With r2SCAN+rVV10, harmonic, at constant volume, we obtain for tetragonal InCl (indium monochloride) (space group I-42m) an isochoric heat capacity at 298 K from r2SCAN harmonic lattice dynamics of 49.0 J/(mol K). In experiments on InCl (P213), the heat capacity is 51.5 J/(mol K) (298 K).

Calculations on rhombohedral Ag4Al3Cd2 (space group R3m) with r2SCAN, harmonic, at constant volume yield an isochoric heat capacity at 298 K from r2SCAN harmonic lattice dynamics of 215.1 J/(mol K).

With r2SCAN, harmonic, at constant volume, we obtain for Mn2HgCd (space group P4/mmm) an isochoric heat capacity at 298 K from r2SCAN harmonic lattice dynamics of 96.8 J/(mol K).

Calculations on Nb3Ge2 (space group P4/mbm) with r2SCAN, harmonic, at constant volume yield an isochoric heat capacity at 298 K from r2SCAN harmonic lattice dynamics of 116.0 J/(mol K).

Calculations on orthorhombic Be2HgTe3 (space group Pmn2_1) with r2SCAN+rVV10, harmonic, at constant volume yield an isochoric heat capacity at 298 K from r2SCAN harmonic lattice dynamics of 133.2 J/(mol K).

With r2SCAN, harmonic, at constant volume, we obtain for AlGeO3 (space group P-31m) an isochoric heat capacity at 298 K from r2SCAN harmonic lattice dynamics of 84.0 J/(mol K).

Calculations on hexagonal GeN2Sc3 (space group P6_3/mmc) (at: M) with r2SCAN, harmonic, at constant volume yield an isochoric heat capacity at 298 K from r2SCAN harmonic lattice dynamics of 121.2 J/(mol K).

With r2SCAN, harmonic, at constant volume, we obtain for NaCl-type tin monoarsenide (SnAs) an isochoric heat capacity at 298 K from r2SCAN harmonic lattice dynamics of 48.6 J/(mol K).

With r2SCAN, harmonic, at constant volume, we obtain for triclinic Nd2O9Zr3 (space group P-1) an isochoric heat capacity at 298 K from r2SCAN harmonic lattice dynamics of 276 J/(mol K).

Calculations on ZrIr (space group Cmcm) with r2SCAN, harmonic, at constant volume yield an isochoric heat capacity at 298 K from r2SCAN harmonic lattice dynamics of 47.8 J/(mol K).

Calculations on monoclinic BBe3LiO5 (space group P2_1) with r2SCAN, harmonic, at constant volume yield an isochoric heat capacity at 298 K from r2SCAN harmonic lattice dynamics of 127 J/(mol K).

With r2SCAN+rVV10, harmonic, at constant volume, we obtain for AgHg2GaTe4 (space group I-42m) an isochoric heat capacity at 298 K from r2SCAN harmonic lattice dynamics of 194.4 J/(mol K).

With r2SCAN, harmonic, at constant volume, we obtain for tetragonal NTa2Zr (space group I4/mmm) an isochoric heat capacity at 298 K from r2SCAN harmonic lattice dynamics of 86.4 J/(mol K).

With r2SCAN, harmonic, at constant volume, we obtain for tetragonal Be8Ni4Si (space group I4/m) an isochoric heat capacity at 298 K from r2SCAN harmonic lattice dynamics of 242 J/(mol K).

Calculations on hexagonal AsPtSr (space group P6_3/mmc) with r2SCAN+rVV10, harmonic, at constant volume yield an isochoric heat capacity at 298 K from r2SCAN harmonic lattice dynamics of 72.3 J/(mol K).

With r2SCAN+rVV10, harmonic, at constant volume, we obtain for Ba4MnRh4Cu (space group P2/m) an isochoric heat capacity at 298 K from r2SCAN harmonic lattice dynamics of 242 J/(mol K).